Task: estimate the r²SCAN result for orthorhombic ScNb2C3 (No. 62).
Answer: energy above hull 0.0 meV/atom, cohesive energy 7.36 eV/atom, states at Fermi level 0.24 per eV per atom, unenhanced Sommerfeld coefficient 3.36 mJ/(mol K²) and density 6.42 g/cm³

Task: estimate the r²SCAN result for Pd5Au2Al (I4/mmm).
Answer: energy above hull 9 meV/atom, cohesive energy 4.24 eV/atom, states at Fermi level 0.76 per eV per atom, unenhanced Sommerfeld coefficient 14.24 mJ/(mol K²), density 12.91 g/cm³ and formation energy with spin-orbit coupling -0.375 eV/atom

Task: estimate the r²SCAN result for cubic Ba2Sr6Pd (No. 225).
Answer: energy above hull 4 meV/atom, cohesive energy 2.27 eV/atom, states at Fermi level 0.69 per eV per atom, unenhanced Sommerfeld coefficient 14.58 mJ/(mol K²) and density 3.16 g/cm³

Task: estimate the r²SCAN result for tetragonal Ba2AuIn3Ga4 (No. 115).
Answer: energy above hull 62 meV/atom, cohesive energy 3.11 eV/atom, states at Fermi level 0.33 per eV per atom, unenhanced Sommerfeld coefficient 7.9 mJ/(mol K²), density 7.18 g/cm³ and formation energy with spin-orbit coupling -0.507 eV/atom